Computed values

IBr3Cl4 (Pm) was studied in r2SCAN+D3(BJ), where its heat of formation equals -0.27 eV per atom. Ti4AuGaN2 (P-6m2, No. 187) was studied in r2SCAN, where its heat of formation equals -1.27 eV per atom. Au2In2CuSb (R3m) was studied in PET-OMat-S (machine-learned potential), where its heat of formation equals -0.07 eV per atom. Experiment gives AlSb (F-43m) a formation enthalpy of -50.2 kJ/mol (cubic, 298 K). zinc blende AlSb was studied in HSE06, corrected for spin-orbit coupling, where its heat of formation equals -0.29 eV per atom. CuAg (P-6m2, No. 187) was studied in LDA, where its heat of formation equals 0.14 eV per atom. BaHOBr (P6_3mc, No. 186) was studied in MACE-MPA-0 (machine-learned potential), where its heat of formation equals -2.17 eV per atom. Within r2SCAN+D3(BJ), Ca2AuP (Fm-3m, No. 225) is found to have a heat of formation of -1.06 eV per atom. Within BEEF-vdW, NaLiS2 (P-6m2) is found to have a heat of formation of -0.86 eV per atom. Within r2SCAN, Li15Au4 (I-43d, No. 220) is found to have a heat of formation of -0.34 eV per atom. Within AM05, In4Se3 (Pnnm, No. 58) is found to have a heat of formation of -0.40 eV per atom. Measurements on Al2SiO5 (Pnnm) find a formation enthalpy of -617 kcal/mol (andalusite, 298 K). Al2SiO5 (Pnnm, No. 58) was studied in r2SCAN, where its heat of formation equals -3.21 eV per atom. Within SCAN, CdPb3Te4 (Pmm2, No. 25) is found to have a heat of formation of -0.37 eV per atom. Ba3Sn9Bi2 (Immm, No. 71) was studied in r2SCAN, where its heat of formation equals -0.34 eV per atom. Within r2SCAN, ZnIn2Ga (R3m) is found to have a heat of formation of 0.07 eV per atom. Within SevenNet-l3i5 (machine-learned potential), Sr2CaRuO6 (I4/m) is found to have a heat of formation of -2.16 eV per atom. LaLuSe3 (Pnma) was studied in r2SCAN+SOC (remark: doubtful: it includes the strain energy of another functional's geometry), where its heat of formation equals -2.23 eV per atom. Within r2SCANh, cubic LiZnSb is found to have a heat of formation of -0.48 eV per atom. Within r2SCAN, BSi2Bi (I-42d) is found to have a heat of formation of 0.30 eV per atom. CaPdGe (P6_3/mmc, No. 194) was studied in HSE06 (remark: doubtful: it includes the strain energy of another functional's geometry), where its heat of formation equals -0.77 eV per atom. Within r2SCAN, Ce2Si2O7 (P21/c) is found to have a heat of formation of -3.44 eV per atom. K2LiScI3Br3 (Cm, No. 8) was studied in r2SCAN+D3(BJ)-ATM (remark: doubtful: it includes the strain energy of another functional's geometry), where its heat of formation equals -1.92 eV per atom. Within r2SCAN, La3RuIn (P2_1/m, No. 11) is found to have a heat of formation of -0.45 eV per atom. Within TM, Sc3Pd2Al3Ga (P-6, No. 174) is found to have a heat of formation of -0.76 eV per atom. K2CePaS4 (P2/m, No. 10) was studied in r2SCAN+rVV10, where its heat of formation equals -1.92 eV per atom. Within PET-OMat-S (machine-learned potential), MoCr2InB4 (Pmmm, No. 47) is found to have a heat of formation of -0.24 eV per atom. Sr2P2Se6 (P21/c) was studied in r2SCAN, where its heat of formation equals -1.14 eV per atom. Within PBEsol, La2C2As4ClF (Pm, No. 6) is found to have a heat of formation of -0.56 eV per atom. Within r2SCAN+rVV10, Rb2CmBr6 (P-3m1) is found to have a heat of formation of -1.74 eV per atom. Ba2MoSnAs4 (P-1) was studied in r2SCAN, where its heat of formation equals -0.71 eV per atom. MgBeO2 (I-42d, No. 122) was studied in r2SCAN, where its heat of formation equals -2.84 eV per atom. TiNiPt6 (P4/mmm) was studied in r2SCAN, where its heat of formation equals -0.54 eV per atom. Within r2SCAN, SrCa2Pd6Pt3 (R-3m, No. 166) is found to have a heat of formation of -0.62 eV per atom.